Simulation summary

| Compound | Space group | Theory | Result |
|---|---|---|---|
| TbMnSi | Pnma | r²SCAN | Bader partial charge averaged over Tb sites 1.42 e; Bader partial charge averaged over Mn sites 0.18 e; Bader partial charge averaged over Si sites -1.60 e |
| monoclinic TiVMo₄ | C2/m | r²SCAN | Bader partial charge averaged over Ti sites 1.14 e; Bader partial charge averaged over V sites 0.64 e; Bader partial charge averaged over Mo sites -0.45 e |
| orthorhombic Pt₃CuAl | Cmcm | r²SCAN | Bader partial charge averaged over Pt sites -0.84 e; Bader partial charge averaged over Cu sites 0.31 e; Bader partial charge averaged over Al sites 2.20 e |
| orthorhombic CoNi₁₄Al | Amm2 | r²SCAN | Bader partial charge averaged over Co sites -0.18 e; Bader partial charge averaged over Ni sites -0.14 e; Bader partial charge averaged over Al sites 2.09 e |